Calculated properties

BeHg₅Te₆ (P3m1, No. 156) was studied in PET-OMat-S (machine-learned potential), where its average volume per atom equals 34.5 Å³ per atom.
C₁₃H₁₄N₄O₃S (P1̄, No. 2) was studied in r2SCAN+rVV10, where its average Bader volume of C equals 9.2 Å³, its average Bader volume of H equals 5.6 Å³, its average Bader volume of O equals 19.2 Å³, its average Bader volume of N equals 15.3 Å³ and its average Bader volume of S equals 5.7 Å³.
Within r2SCAN, Ta₅PtZn₂ (110) (P4̄m2, No. 115) is found to have a surface energy γ of 2.28 J/m².
Y4SnPSe2 (P2/m) was studied in r2SCAN+rVV10, where its reflectivity for light of wavelength 450 nm equals 33 %, its reflectivity for light of wavelength 550 nm equals 32 %, its reflectivity for light of wavelength 633 nm equals 32 % and its reflectivity for light of wavelength 650 nm equals 32 %.
MgB₂SiN₄ (I4̄2m, No. 121) was studied in MACE-MPA-0 (machine-learned potential), where its frequency of the lowest Γ-point optical mode (negative values denote imaginary frequencies) equals 338.3 cm⁻¹.
Within HSE06, hexagonal NbB₂ (+1.6% biaxial strain in the (10-10) plane, other dimensions held) is found to have a calculated VBM–CBM gap of 0.00 eV. When unstrained NbB2 (AlB2 type, P6/mmm) is measured, the band gap is 0 eV (a metal, no gap).
Within r2SCAN, WTeO₆ (R3̄, No. 148) is found to have an average Bader volume of W of 8.5 Å³, an average Bader volume of Te of 8.1 Å³ and an average Bader volume of O of 13.5 Å³.
Y₃Mg₃Rh₂Ga (P6̄2m, No. 189) was studied in r2SCAN, where its Rh-site Vzz equals 5.40 ×10²¹ V/m², its asymmetry parameter η of the Rh EFG tensor equals 0.00, its Ga-site Vzz equals -1.39 ×10²¹ V/m², its asymmetry parameter η of the Ga EFG tensor equals 0.00, its Ga quadrupolar coupling magnitude equals 5.77 MHz and its highest ν_NQR(Ga) equals 2.88 MHz.